First-principles data

r2SCAN+rVV10 run on ErCaKCl6 (#163) finished: nearest neighbours (Er–Cl) = 2.61 Å, nearest neighbours (Ca–Cl) = 2.73 Å, nearest neighbours (K–Cl) = 3.10 Å
SCAN+rVV10 run on HgAg2Br4 (#82) finished: electron effective mass = 0.26 m_e